trigonal Hf$_2$TiN$_3$ (P$\bar{3}$m1, trigonal) / WC / calculated band gap 0.00 eV